DFT (r2SCAN) predicts that Ti2FeIrSb2 (R3m) has a Drude plasma frequency of 1.58 eV, a Fermi-surface rms average of v_F of 2.18 ×10⁵ m/s, a ρλ of 45.1 ×10⁻¹⁶ Ω m², a minimum plasma frequency of 1.58 eV, a Drude plasma energy (maximum over directions) of 1.59 eV and a resistivity–mean free path product along the best axis of 45.0 ×10⁻¹⁶ Ω m².
r2SCAN+rVV10 gives In2Sn5Bi2 (C2/m) a Drude plasma frequency of 6.49 eV, a Fermi-surface rms average of v_F of 10.1 ×10⁵ m/s, a ρλ of 12.7 ×10⁻¹⁶ Ω m², a minimum plasma frequency of 5.28 eV, a Drude plasma energy (maximum over directions) of 7.44 eV and a resistivity–mean free path product along the best axis of 10.1 ×10⁻¹⁶ Ω m².
DFT (r2SCAN) predicts that nitinol (P31m) has a Drude plasma frequency of 2.39 eV, a Fermi-surface rms average of v_F of 2.04 ×10⁵ m/s, a ρλ of 19.8 ×10⁻¹⁶ Ω m², a minimum plasma frequency of 2.06 eV, a Drude plasma energy (maximum over directions) of 2.95 eV and a resistivity–mean free path product along the best axis of 12.8 ×10⁻¹⁶ Ω m².
DFT (r2SCAN) gives Ca2MgTcO6 (P21/c) a Drude plasma frequency of 0.52 eV, a Fermi-surface rms average of v_F of 0.93 ×10⁵ m/s, a ρλ of 183 ×10⁻¹⁶ Ω m², a minimum plasma frequency of 0.44 eV, a Drude plasma energy (maximum over directions) of 0.59 eV and a resistivity–mean free path product along the best axis of 150 ×10⁻¹⁶ Ω m².
DFT (r2SCAN) predicts that Ta4AuC2S (P-6m2) has a Drude plasma frequency of 3.99 eV, a Fermi-surface rms average of v_F of 5.65 ×10⁵ m/s, a ρλ of 18.4 ×10⁻¹⁶ Ω m², a minimum plasma frequency of 2.72 eV, a Drude plasma energy (maximum over directions) of 4.49 eV and a resistivity–mean free path product along the best axis of 14.5 ×10⁻¹⁶ Ω m².
DFT (r2SCAN) predicts that Au6GaSn2 (C2/m) has a Drude plasma frequency of 5.63 eV, a Fermi-surface rms average of v_F of 9.47 ×10⁵ m/s, a ρλ of 15.2 ×10⁻¹⁶ Ω m², a minimum plasma frequency of 4.82 eV, a Drude plasma energy (maximum over directions) of 6.02 eV and a resistivity–mean free path product along the best axis of 13.2 ×10⁻¹⁶ Ω m².
DFT (r2SCAN) predicts that Cr2CoC (Pnma) has a Drude plasma frequency of 1.23 eV, a Fermi-surface rms average of v_F of 1.32 ×10⁵ m/s, a ρλ of 46.6 ×10⁻¹⁶ Ω m², a minimum plasma frequency of 0.99 eV, a Drude plasma energy (maximum over directions) of 1.38 eV and a resistivity–mean free path product along the best axis of 37.0 ×10⁻¹⁶ Ω m².
DFT (r2SCAN) gives Ti2NbMn (P4/mmm) a Drude plasma frequency of 4.97 eV, a Fermi-surface rms average of v_F of 4.40 ×10⁵ m/s, a ρλ of 9.31 ×10⁻¹⁶ Ω m², a minimum plasma frequency of 3.73 eV, a Drude plasma energy (maximum over directions) of 5.48 eV and a resistivity–mean free path product along the best axis of 7.60 ×10⁻¹⁶ Ω m².
r2SCAN+rVV10 predicts that Ba2InBi2 (P4/mbm) has a Drude plasma frequency of 2.49 eV, a Fermi-surface rms average of v_F of 4.76 ×10⁵ m/s, a ρλ of 41.4 ×10⁻¹⁶ Ω m², a minimum plasma frequency of 1.91 eV, a Drude plasma energy (maximum over directions) of 3.36 eV and a resistivity–mean free path product along the best axis of 24.5 ×10⁻¹⁶ Ω m².
DFT (r2SCAN) predicts that PdPtZn3 (Cmcm) has a Drude plasma frequency of 6.82 eV, a Fermi-surface rms average of v_F of 9.23 ×10⁵ m/s, a ρλ of 10.0 ×10⁻¹⁶ Ω m², a minimum plasma frequency of 5.65 eV, a Drude plasma energy (maximum over directions) of 7.39 eV and a resistivity–mean free path product along the best axis of 8.28 ×10⁻¹⁶ Ω m².
DFT (r2SCAN) predicts that Sr2Ca6Ir (Fm-3m) has a Drude plasma frequency of 2.56 eV, a Fermi-surface rms average of v_F of 3.48 ×10⁵ m/s and a ρλ of 28.8 ×10⁻¹⁶ Ω m².
r2SCAN+rVV10 gives Sr2PdBi3 (Pmm2) a Drude plasma frequency of 2.89 eV, a Fermi-surface rms average of v_F of 5.98 ×10⁵ m/s, a ρλ of 36.3 ×10⁻¹⁶ Ω m², a minimum plasma frequency of 2.41 eV, a Drude plasma energy (maximum over directions) of 3.42 eV and a resistivity–mean free path product along the best axis of 27.3 ×10⁻¹⁶ Ω m².
DFT (r2SCAN) gives TaFeNiRh (Pmmm) a Drude plasma frequency of 3.85 eV, a Fermi-surface rms average of v_F of 4.77 ×10⁵ m/s, a ρλ of 18.1 ×10⁻¹⁶ Ω m², a minimum plasma frequency of 3.84 eV, a Drude plasma energy (maximum over directions) of 3.87 eV and a resistivity–mean free path product along the best axis of 16.8 ×10⁻¹⁶ Ω m².
DFT (r2SCAN) predicts that La2Mg4PtAu (Amm2) has a Drude plasma frequency of 3.22 eV, a Fermi-surface rms average of v_F of 4.46 ×10⁵ m/s, a ρλ of 22.6 ×10⁻¹⁶ Ω m², a minimum plasma frequency of 2.63 eV, a Drude plasma energy (maximum over directions) of 4.07 eV and a resistivity–mean free path product along the best axis of 14.9 ×10⁻¹⁶ Ω m².
DFT (r2SCAN) predicts that Sr2PdPt4Ge3 (P-4m2) has a Drude plasma frequency of 4.20 eV, a Fermi-surface rms average of v_F of 5.15 ×10⁵ m/s, a ρλ of 14.8 ×10⁻¹⁶ Ω m², a minimum plasma frequency of 3.01 eV, a Drude plasma energy (maximum over directions) of 4.68 eV and a resistivity–mean free path product along the best axis of 12.1 ×10⁻¹⁶ Ω m².
DFT (r2SCAN) gives Ta2Nb5W (I4/mmm) a Drude plasma frequency of 7.46 eV, a Fermi-surface rms average of v_F of 5.72 ×10⁵ m/s, a ρλ of 5.35 ×10⁻¹⁶ Ω m², a minimum plasma frequency of 6.69 eV, a Drude plasma energy (maximum over directions) of 7.82 eV and a resistivity–mean free path product along the best axis of 4.77 ×10⁻¹⁶ Ω m².
DFT (r2SCAN) predicts that Ba2Ag2Au (C2/m) has a Drude plasma frequency of 2.68 eV, a Fermi-surface rms average of v_F of 3.73 ×10⁵ m/s, a ρλ of 29.2 ×10⁻¹⁶ Ω m², a minimum plasma frequency of 2.43 eV, a Drude plasma energy (maximum over directions) of 2.99 eV and a resistivity–mean free path product along the best axis of 24.8 ×10⁻¹⁶ Ω m².
DFT (r2SCAN) predicts that HoNi2Ge2 (I4/mmm) has a Drude plasma frequency of 4.97 eV, a Fermi-surface rms average of v_F of 4.97 ×10⁵ m/s, a ρλ of 11.0 ×10⁻¹⁶ Ω m², a minimum plasma frequency of 4.46 eV, a Drude plasma energy (maximum over directions) of 5.85 eV and a resistivity–mean free path product along the best axis of 8.93 ×10⁻¹⁶ Ω m².
DFT (r2SCAN) gives B2 YAu (Pm-3m) a Drude plasma frequency of 5.60 eV, a Fermi-surface rms average of v_F of 7.38 ×10⁵ m/s and a ρλ of 12.0 ×10⁻¹⁶ Ω m².
DFT (r2SCAN) predicts that La2YAu2 (P4/mbm) has a Drude plasma frequency of 2.64 eV, a Fermi-surface rms average of v_F of 2.72 ×10⁵ m/s, a ρλ of 21.0 ×10⁻¹⁶ Ω m², a minimum plasma frequency of 2.54 eV, a Drude plasma energy (maximum over directions) of 2.82 eV and a resistivity–mean free path product along the best axis of 17.3 ×10⁻¹⁶ Ω m².
DFT (r2SCAN) gives NiCu4Zn3 (Immm) a Drude plasma frequency of 7.04 eV, a Fermi-surface rms average of v_F of 9.42 ×10⁵ m/s, a ρλ of 9.60 ×10⁻¹⁶ Ω m², a minimum plasma frequency of 5.96 eV, a Drude plasma energy (maximum over directions) of 7.85 eV and a resistivity–mean free path product along the best axis of 7.97 ×10⁻¹⁶ Ω m².
DFT (r2SCAN) predicts that MgIn2Sn6 (C2/m) has a Drude plasma frequency of 0.89 eV, a Fermi-surface rms average of v_F of 4.16 ×10⁵ m/s, a ρλ of 286 ×10⁻¹⁶ Ω m², a minimum plasma frequency of 0.78 eV, a Drude plasma energy (maximum over directions) of 0.96 eV and a resistivity–mean free path product along the best axis of 256 ×10⁻¹⁶ Ω m².
DFT (r2SCAN) predicts that Ba3YRh2O9 (P-3m1) has a Drude plasma frequency of 1.26 eV, a Fermi-surface rms average of v_F of 1.63 ×10⁵ m/s, a ρλ of 53.7 ×10⁻¹⁶ Ω m², a minimum plasma frequency of 1.09 eV, a Drude plasma energy (maximum over directions) of 1.34 eV and a resistivity–mean free path product along the best axis of 50.7 ×10⁻¹⁶ Ω m².
DFT (r2SCAN) predicts that MnRh12Pt3 (P4/mmm) has a Drude plasma frequency of 5.68 eV, a Fermi-surface rms average of v_F of 3.63 ×10⁵ m/s, a ρλ of 6.17 ×10⁻¹⁶ Ω m², a minimum plasma frequency of 4.70 eV, a Drude plasma energy (maximum over directions) of 6.11 eV and a resistivity–mean free path product along the best axis of 5.40 ×10⁻¹⁶ Ω m².
DFT (r2SCAN) gives Ca2NiAuN (P4/mmm) a Drude plasma frequency of 3.56 eV, a Fermi-surface rms average of v_F of 4.96 ×10⁵ m/s, a ρλ of 20.5 ×10⁻¹⁶ Ω m², a minimum plasma frequency of 2.68 eV, a Drude plasma energy (maximum over directions) of 4.86 eV and a resistivity–mean free path product along the best axis of 12.2 ×10⁻¹⁶ Ω m².
DFT (r2SCAN) gives SrMgAu2Al (I-4m2) a Drude plasma frequency of 5.48 eV, a Fermi-surface rms average of v_F of 7.03 ×10⁵ m/s, a ρλ of 12.6 ×10⁻¹⁶ Ω m², a minimum plasma frequency of 4.50 eV, a Drude plasma energy (maximum over directions) of 5.91 eV and a resistivity–mean free path product along the best axis of 10.5 ×10⁻¹⁶ Ω m².
DFT (r2SCAN) predicts that BaSrPdAu (Amm2) has a Drude plasma frequency of 3.55 eV, a Fermi-surface rms average of v_F of 5.86 ×10⁵ m/s, a ρλ of 23.9 ×10⁻¹⁶ Ω m², a minimum plasma frequency of 3.17 eV, a Drude plasma energy (maximum over directions) of 3.90 eV and a resistivity–mean free path product along the best axis of 21.1 ×10⁻¹⁶ Ω m².
DFT (r2SCAN) predicts that TaPtCu (P-6m2) has a Drude plasma frequency of 6.09 eV, a Fermi-surface rms average of v_F of 6.21 ×10⁵ m/s, a ρλ of 8.56 ×10⁻¹⁶ Ω m², a minimum plasma frequency of 5.46 eV, a Drude plasma energy (maximum over directions) of 7.19 eV and a resistivity–mean free path product along the best axis of 6.26 ×10⁻¹⁶ Ω m².
DFT (r2SCAN) gives BaMnCuAs2 (I-4m2) a Drude plasma frequency of 3.03 eV, a Fermi-surface rms average of v_F of 5.59 ×10⁵ m/s, a ρλ of 30.7 ×10⁻¹⁶ Ω m², a minimum plasma frequency of 2.45 eV, a Drude plasma energy (maximum over directions) of 3.28 eV and a resistivity–mean free path product along the best axis of 26.0 ×10⁻¹⁶ Ω m².
DFT (r2SCAN) predicts that Zn9GaAl2 (P4/mmm) has a Drude plasma frequency of 10.67 eV, a Fermi-surface rms average of v_F of 15.2 ×10⁵ m/s, a ρλ of 6.77 ×10⁻¹⁶ Ω m², a minimum plasma frequency of 10.14 eV, a Drude plasma energy (maximum over directions) of 10.93 eV and a resistivity–mean free path product along the best axis of 6.48 ×10⁻¹⁶ Ω m².
r2SCAN+rVV10 predicts that IST (I4/mmm) has a Drude plasma frequency of 5.99 eV, a Fermi-surface rms average of v_F of 11.9 ×10⁵ m/s, a ρλ of 16.7 ×10⁻¹⁶ Ω m², a minimum plasma frequency of 5.06 eV, a Drude plasma energy (maximum over directions) of 6.41 eV and a resistivity–mean free path product along the best axis of 14.6 ×10⁻¹⁶ Ω m².
DFT (r2SCAN) predicts that Sc3Co2Pt (P4/mmm) has a Drude plasma frequency of 5.15 eV, a Fermi-surface rms average of v_F of 7.12 ×10⁵ m/s, a ρλ of 13.9 ×10⁻¹⁶ Ω m², a minimum plasma frequency of 4.57 eV, a Drude plasma energy (maximum over directions) of 5.41 eV and a resistivity–mean free path product along the best axis of 12.6 ×10⁻¹⁶ Ω m².